First-principles data

According to DFT (r2SCAN), monoclinic InZnZr$_{3}$ (P2$_{1}$/m) has an electrons per atom (filled shells, In 5p) of 2.6 and a band centre from the Fermi level (filled shells, In 5p) of -2.26 eV.